Computed values

Compound  Symmetry  System  experiment  Method  Remark  Result
PbFCl-type bismuth oxybromide  -  -  formation enthalpy = -297 kJ/mol  HSE06+D3  -  energy of formation -1.17 eV/atom
CaHfS3  Pnma  Ca and Hf on each other's sites, charge: 0  -  DFT (r2SCAN)  -  energy to exchange two nearby atoms 1.53 eV
Hf₃ZrO  #166  Sn substituting for Zr, 1 out of 7  -  r2SCAN+SOC  doubtful: it includes the strain energy of another functional's geometry  substitution energy 0.05 eV
Pt2Se3  C2/m  -  -  DFT (r2SCAN)  -  theoretical band gap 0.00 eV
Cu₆MnWSe₈  #115  Bi substituting for Se (next to 3 Cu and 1 Mn), 1 out of 16  -  r2SCAN+rVV10  -  net spin moment of the cell 5 μB; largest spin moment on one atom 3.604 μB
K₃Mn₂Br₃Cl₄  #71  -  -  hybrid DFT (HSE06)  -  sizes of the largest moments within atomic spheres (Mn) 4.41 μB
HfRhGa₂  #63  -  -  DFT (r2SCAN)  -  reflectance (450 nm) 48 %; reflectance (550 nm) 47 %; reflectance (633 nm) 53 %; reflectance (650 nm) 54 %
film of CaH₂(001) (Pnma) on CrI₃(0001) (R3̄)  -  -  -  r2SCAN+rVV10  -  work of separation 0.32 J/m²; shortest distance across 3.19 Å; interface dipole -0.16 eV